According to Tersoff (force field), CSi7 (space group R3m) has a volume of the unit cell (hexagonal axes) of 415.0 Å³, a number of formula units Z of 3 and a volume per atom of 17.29 Å³. According to HSE06, CsSbO2 (space group C2/c) has a unit cell volume (Z = 4) of 395.5 Å³ and a volume per atom of 24.72 Å³. According to PBE, TaW2Mo3C6 (space group P3m1) has a cell volume (Z = 1) of 127.8 Å³. According to r2SCAN, La4Co2Sn5 (space group C2/m) has a volume of the unit cell of 590.3 Å³ and a number of atoms in the cell of 22.